formula  space group  case  functional  remark  result
NaBC4O8  Cmcm  -  DFT (r2SCAN)  -  11 component of the elastic stiffness tensor in Voigt notation 35.5 GPa; 12 component of the elastic stiffness tensor in Voigt notation 6.5 GPa; 13 component of the elastic stiffness tensor in Voigt notation -0.5 GPa; 22 component of the elastic stiffness tensor in Voigt notation 115 GPa; 23 component of the elastic stiffness tensor in Voigt notation 15.2 GPa; 33 component of the elastic stiffness tensor in Voigt notation 47.2 GPa
Ti5NbC6  C2/m  -  DFT (r2SCAN)  -  46 component of the elastic stiffness tensor in Voigt notation 5.2 GPa
Au8In3Sn  Cm  -  DFT (r2SCAN)  metallic, and in good metals electrons carry most of the heat  ratio of bulk modulus to shear modulus 7.20; longitudinal speed of sound 2.78 km s⁻¹; transverse wave speed cT 0.95 km s⁻¹; average elastic wave velocity vm 1.08 km s⁻¹; Debye temperature (ΘD) 116 K; κL,min 0.34 W m-1 K-1
Rb6Au3IBr2  C2/m  -  r2SCAN+rVV10  -  energy above the convex hull 65 meV per atom; cohesive energy per atom 2.75 eV per atom; theoretical density 4.62 g/cc; formation energy with SOC -0.974 eV per atom
LaIrSb  Pnma  -  DFT (r2SCAN)  -  La 5d partial density of states at the Fermi level per eV per La atom 0.47; La 4f partial density of states at the Fermi level per eV per La atom 0.089; Ir 5d partial density of states at the Fermi level per eV per Ir atom 0.58; Sb 5s partial density of states at the Fermi level per eV per Sb atom 0.032; Sb 5p partial density of states at the Fermi level per eV per Sb atom 0.38
C49-TiSi2(010)/Si0.5Ge0.5(001) contact with Pt replacing Ti at the interface  -  0.81×10¹⁴ atoms/cm²  DFT (r2SCAN)  another sort of site lies lower; an idealized interface; this method failed its lab check  segregation energy referenced to the C49-TiSi2 interior (negative favours the interface) -2.37 eV
TiRhBi  F-43m  -  DFT (r2SCAN)  -  lowest zone-center optical phonon frequency (negative if imaginary) 179.1 cm^-1; κl,avg (300 K) 12.62 W m-1 K-1; orientation-averaged phonon thermal conductivity at 300 K for isotopically pure material 12.78 W m-1 K-1
Sr2YGaCr2O7  Ima2  -  r2SCAN+U  -  abs(CQ) for Cr 15.6 MHz; highest nuclear quadrupole resonance frequency of chromium 7.83 MHz
AgPdO2  P2/m  -  HSE06 + SOC  -  intrinsic carrier concentration at 600 K 1.4e+15 cm^-3; intrinsic carrier concentration at 900 K 1.5e+17 cm^-3
Ba3SiO5  P-43m  -  DFT (r2SCAN)  -  Fröhlich α (electrons) 2.66; electron-polaron binding energy Eb 133 meV; electron-polaron mass m_pol 0.75 m0; hole Fröhlich coupling constant 5.93; mean LO phonon frequency ωLO 48 meV
Ta2Si  I4/mcm  -1.2% [100] uniaxial strain  DFT (LDA)  -  density of states within about 0.2 eV of the Fermi energy 0.568 states/eV per atom
RbCuS  Pnma  -  hybrid DFT (HSE06)  -  calculated VBM–CBM gap 2.95 eV
Cu2(OH)3Cl  Pnma  -  r2SCAN+U  -  main component Vzz of the EFG tensor at Cl 2.46 ×10²¹ V/m²; EFG asymmetry parameter η at the Cl site 0.62; abs(CQ) for Cl 4.87 MHz; highest nuclear quadrupole resonance frequency of chlorine 2.58 MHz
VO2  Pbcn  -  DFT (r2SCAN)  -  maximum hopping amplitude t_max of the frontier d bands 0.333 eV; energy spread of the frontier d-orbital levels 0.45 eV; frontier d-electron bandwidth W 2.24 eV; effective lattice dimensionality set by the strong intersite hopping amplitudes 3
Zr4IrGa  I422  -  DFT (r2SCAN)  -  DOS at the Fermi level 0.72 per eV per atom
Zr(AsO4)F  C2/m  mobile holes (h⁺)  r2SCAN + SOC  The holes are so heavy that they may hop rather than move in bands, which the calculation assumes  thermopower at 900 K for a doping level of 1e+18 cm⁻³ 862 uV/K; thermopower at 900 K for a doping level of 1e+19 cm⁻³ 663 uV/K; thermopower at 900 K for a doping level of 1e+20 cm⁻³ 465 uV/K; thermopower at 900 K for a doping level of 1e+21 cm⁻³ 266 uV/K